DFT results

When Cu2BaGeSe4 (space group P3121, trigonal) is calculated with r²SCAN+rVV10, the cell volume V is 589.9 Å³ and the number of formula units Z is 3. We ran r²SCAN+rVV10 on HfNaON (space group R3m, rhombohedral) and found that its volume of the conventional unit cell (hexagonal axes) is 148.8 Å³, its number of formula units Z is 3 and its volume per atom is 12.40 Å³. When LaYNb2O8 (space group C2) is calculated with PBE, the cell volume (Z = 2) is 322.0 Å³. We ran r²SCANh on BiGa24In8P31 (space group Cm, monoclinic) and found that its volume of the conventional unit cell (Z = 2) is 2790 Å³ and its volume per atom is 21.80 Å³. We ran r²SCAN+D4 on Cu2SiTe2S (space group Cm) and found that its unit cell volume is 270.2 Å³, its number of formula units Z is 2 and its volume per atom is 22.52 Å³. When CrYP (space group P4/nmm, tetragonal) is calculated with r2SCAN, the cell volume is 109.4 Å³ and the number of formula units Z is 2. When Al2MnGe (space group Cmcm, orthorhombic) is calculated with r2SCAN, the conventional cell volume is 238.4 Å³ and the number of atoms in the cell is 16. When Cd3HgSe4 (space group P-43m) is calculated with PET-MAD-S 1.6 (machine-learned potential), the unit cell volume is 232.7 Å³, the number of atoms in the cell is 8 and the volume per atom is 29.09 Å³. When Co3Te4 (space group Fd-3m, cubic) is calculated with PBE, the unit-cell volume (56 atoms) is 1178 Å³. We ran PBEsol on Li3Ti4C (space group R-3m) and found that its unit cell volume (hexagonal axes) is 392.6 Å³ and its number of atoms in the cell is 24. When Ag2PdF4 (space group P4/mmm) is calculated with r²SCAN+rVV10, the unit cell volume (7 atoms) is 103.0 Å³. We ran HSEsol+SOC on LuGe (space group Cmcm, orthorhombic) and found that its unit-cell volume (8 atoms) is 164.5 Å³. When NiFeCu2Co6 (space group Amm2, orthorhombic) is calculated with r2SCAN, the volume of the conventional unit cell (Z = 2) is 219.1 Å³. When V2Co3Ni3 (space group Pmmm) is calculated with PET-OMat-S (machine-learned potential), the cell volume V (8 atoms) is 88.01 Å³. When Ag3PdZn2Si4 (space group C2) is calculated with PET-OMAD-S (machine-learned potential), the unit cell volume (20 atoms) is 338.8 Å³ and the volume per atom is 16.94 Å³. When Na2CO3 (space group C2/m) is calculated with r2SCAN, the conventional cell volume is 269.5 Å³ and the number of formula units Z is 4.